Simulation summary

Task: estimate the DFT (r2SCAN) result for Pd8AgTe2 (space group C2/m).
Answer: reflectance at a wavelength of 450 nm 57 %, reflectance at a wavelength of 550 nm 59 %, reflectance at a wavelength of 633 nm 62 % and reflectance at a wavelength of 650 nm 62 %

Q: What does r2SCAN+rVV10 give for Y$_6$Au$_2$TeSe$_3$ (space group C2/m, No. 12)?
A: The reflectance at a wavelength of 450 nm is 26 %, the reflectance at a wavelength of 550 nm is 36 %, the reflectance at a wavelength of 633 nm is 39 % and the reflectance at a wavelength of 650 nm is 40 %.

Task: estimate the DFT (r2SCAN) result for LiCu2P2 (space group I4/mmm).
Answer: reflectance at a wavelength of 450 nm 42 %, reflectance at a wavelength of 550 nm 29 %, reflectance at a wavelength of 633 nm 23 % and reflectance at a wavelength of 650 nm 23 %

Q: What does r2SCAN+rVV10 give for Ta$_3$CSe$_3$ (space group R$\bar{3}$, No. 148)?
A: The reflectance at a wavelength of 450 nm is 43 %, the reflectance at a wavelength of 550 nm is 43 %, the reflectance at a wavelength of 633 nm is 43 % and the reflectance at a wavelength of 650 nm is 43 %.

Q: What does DFT (r2SCAN) give for Zr$_2$Zn$_{16}$Al (space group R3m, No. 160)?
A: The reflectance at a wavelength of 450 nm is 57 %, the reflectance at a wavelength of 550 nm is 56 %, the reflectance at a wavelength of 633 nm is 57 % and the reflectance at a wavelength of 650 nm is 57 %.

Task: estimate the DFT (r2SCAN) result for Ba$_4$ScNb$_3$O$_{12}$ (space group Im$\bar{3}$m, No. 229).
Answer: reflectance at a wavelength of 450 nm 11 %, reflectance at a wavelength of 550 nm 7 %, reflectance at a wavelength of 633 nm 3 % and reflectance at a wavelength of 650 nm 2 %

Task: estimate the DFT (r2SCAN) result for ZrAg$_2$ (space group P6/mmm, No. 191).
Answer: reflectance at a wavelength of 450 nm 62 %, reflectance at a wavelength of 550 nm 65 %, reflectance at a wavelength of 633 nm 64 % and reflectance at a wavelength of 650 nm 64 %

Task: estimate the DFT (r2SCAN) result for TaNb2W (space group P4/mmm).
Answer: reflectance at a wavelength of 450 nm 53 %, reflectance at a wavelength of 550 nm 54 %, reflectance at a wavelength of 633 nm 54 % and reflectance at a wavelength of 650 nm 54 %